Calculated properties

Within DFT (r2SCAN), rhombohedral Ag₆InGa in R3̄, No. 148 is found to have a ρλ figure of merit along the worst transport axis of 15.0 ×10⁻¹⁶ Ω m².

tetragonal K₄AtO₅ in I4, No. 79 was studied in r2SCAN shifted to the HSE06 gap, where its theoretical excess of the optical onset over the energy gap equals 0.10 eV, its direct absorption onset at α = 10 μm⁻¹ equals 1.82 eV, its α at 589 nm (direct transitions only) equals 0.017 per μm and its ideal solar cell efficiency for a 0.5 μm thick absorber with direct absorption only equals 13.2 %.

Within hybrid DFT (HSE06), rhombohedral Sb₃AsTe₃ in R3̄m, No. 166 is found to have a theoretical band gap Eg of 0.00 eV.

monoclinic K₃Ta₂S₁₁ in C2/c, No. 15 was studied in r2SCAN+rVV10, where its E(VB) − E(VB−1) equals 0.00 eV.

Within r2SCAN+D3(BJ), trigonal Nb₂ZrSeTe₅ in P3m1, No. 156 is found to have a cell volume per atom of 26.9 Å^3/atom.

pyrite-type GeN₂ in Pa3̄, No. 205 was studied in DFT (PBEsol), where its electron band mass equals 0.51 m0.

monoclinic Sc₆Sn₂SiTe₃ in C2/m, No. 12 (at 2 GPa) was studied in DFT (r2SCAN), where its wavenumber of the lowest-lying optical phonon at the Brillouin zone centre (negative if imaginary) equals 75.49 cm^-1.

Within DFT (r2SCAN), monoclinic Sr₆CuN in C2/m, No. 12 is found to have a ρ_calc of 3.182 g/cm³, an average distance from each atom to its closest neighbor of 2.700 angstrom, a unit cell dimension a of 7.297 angstrom, a unit cell dimension b of 12.64 angstrom, a lattice constant c of 7.139 angstrom and a conventional-cell β of 106.9 deg.